Calculated properties

Calculations on holes in Ba3Bi2O6 (P-1) with HSE06 + spin-orbit coupling (remark: The holes are so heavy that they may hop rather than move in bands, which the calculation assumes) yield a maximum power factor per unit relaxation time (PF/τ) at 300 K of 3.5 ×10¹⁰ W/(m K² s).
With r²SCAN, we obtain for Y3Co3Sn (Cmcm) a magnetization M of 0.34 μ_B/atom.
With r²SCAN, we obtain for Sr2PbHfO6 (P21/c) a formation energy relative to the convex hull of 6 meV atom⁻¹, an energy of cohesion of 5.77 eV atom⁻¹, a density ρ of 7.72 g/cm3 and a spin-orbit-corrected formation energy per atom of -2.761 eV atom⁻¹.
With r²SCAN, we obtain for K3LiP2O7 (C2221) an average net Bader charge per K atom of 0.87 e, an average net Bader charge per Li atom of 0.90 e, an average net Bader charge per P atom of 3.85 e and an average net Bader charge per O atom of -1.60 e.